Computed values

With r²SCAN, we obtain for YZr2Zn3 (No. 123) a resistivity times mean free path along worst axis of 23.9 ×10⁻¹⁶ Ω m².
With r²SCAN, we obtain for Y2ScZn (No. 99) a resistivity times mean free path along worst axis of 67.5 ×10⁻¹⁶ Ω m².